Simulation summary

We ran DFT-r2SCAN on the (101̄0) facet of HfRu₃Ga₂ (P3̄m1) (terminated by half a layer of HfRu, with RuGa beneath) and found that its surface energy is 2.53 J/m2.

We ran DFT-r2SCAN on Sc₂IrAg (Fm3̄m) and found that its colour CIELAB (L*) is 71, its colour CIELAB (a*) is 7, its colour CIELAB (b*) is 10 and its colour CIELAB (C*) is 12.